Simulation summary

Ca₃Al₂As₄ in C2/c
functional: r²SCAN+rVV10
E_form: -1.15 eV atom⁻¹

Bi₂Se₃ in P3̄m1
functional: rev-vdW-DF2
E_form: -0.38 eV atom⁻¹
experiment: Bi2Se3 (R-3m): formation enthalpy = -33.45 kcal/mol (298 K, thermochemical measurement)

CsAlGeSe₃ in Cmcm
functional: r²SCAN+rVV10
E_form: -0.92 eV atom⁻¹

Pt₅Ge in Cmmm
functional: PET-OMat-S (machine-learned potential)
E_form: -0.15 eV atom⁻¹

Na2HPO3 in P21/c
functional: r²SCAN
E_form: -2.00 eV atom⁻¹
experiment: Na2HPO3 (phase not stated): formation enthalpy = -338 kcal/mol (298 K)

NaPbSeI in R3m
functional: GGA-PBEsol
E_form: -0.93 eV atom⁻¹

ordered LiIn₀.₅Ga₀.₅Te₂ in I4̄
functional: r²SCAN+D3(BJ)-ATM
E_form: -0.75 eV atom⁻¹

TmRu in Pm-3m
functional: r²SCAN
E_form: -0.48 eV atom⁻¹

HfZrFeIr in F4̄3m
functional: r²SCAN
E_form: -0.60 eV atom⁻¹

As₂S₂Se in R3̄m
functional: SG4
remark: doubtful: it includes the strain energy of another functional's geometry
E_form: -0.08 eV atom⁻¹

Sr₂(O₂)F₂ in C2/m
functional: r²SCAN
E_form: -3.15 eV atom⁻¹

Ba2Ag5LaSe5S in Cm
functional: BEEF-vdW
E_form: -1.09 eV atom⁻¹

RbBC₄N₄ in I4₁/a
functional: r²SCAN
E_form: -0.03 eV atom⁻¹

C₁₅H₁₅F₃N₂O₂S in P1̄
functional: r²SCAN+rVV10
E_form: -0.35 eV atom⁻¹

CaAgBi2 in P4/nmm
functional: r²SCAN+rVV10
E_form: -0.44 eV atom⁻¹

AcCuPuO₆ in C2
functional: r²SCAN
E_form: -2.40 eV atom⁻¹

W₂O₃I₄ in C2/m
functional: r²SCAN+D4
E_form: -1.13 eV atom⁻¹

GeSe in Pnma, no spin
functional: optB86b-vdW
E_form: -0.25 eV atom⁻¹

LiMn₂(PO₄)₂ in P2₁
functional: r²SCAN+U
E_form: -2.43 eV atom⁻¹

wurtzite ZnTe in P6₃mc
functional: r²SCAN
E_form: -0.56 eV atom⁻¹
experiment: ZnTe (F-43m): formation enthalpy = -28.1 kcal/mol (298 K)

rutile SnO₂ in P4₂/mnm
functional: PET-MAD (a learned potential that was trained on r²SCAN), at its own relaxed structure and not DFT's
E_form: -1.86 eV atom⁻¹
experiment: formation enthalpy = -138.8 kcal/mol (rutile)

LaY3O6 in Ia-3, no spin
functional: r²SCAN+rVV10
E_form: -3.85 eV atom⁻¹

C8H6N3NaO2 in C2/c
functional: r²SCAN+rVV10
E_form: -0.28 eV atom⁻¹

RbTiBr₃ in P1̄
functional: r²SCAN+U+rVV10
E_form: -1.71 eV atom⁻¹

MgBi₂Te₄ in R3̄m
functional: BEEF-vdW
E_form: -0.40 eV atom⁻¹

Ta₂VN₃ in P6̄2c
functional: r²SCAN-L
E_form: -1.22 eV atom⁻¹

PdGaO₂ in P6₃/mmc
functional: r²SCAN
E_form: -1.43 eV atom⁻¹

AlTiSe₃ in Pm
functional: r²SCAN+rVV10
E_form: -1.13 eV atom⁻¹

K₂TlPbCl₆ in P2₁/c
functional: r²SCAN+rVV10
E_form: -1.62 eV atom⁻¹

CoPt7 in Fm-3m
functional: MS0
remark: doubtful: the cell isn't fully relaxed
E_form: -0.06 eV atom⁻¹

PuCl₄F in I4/m
functional: r²SCAN+rVV10
E_form: -2.07 eV atom⁻¹

Ca₇Sb₃N₂ in I4/mmm
functional: GGA-PBEsol
E_form: -1.11 eV atom⁻¹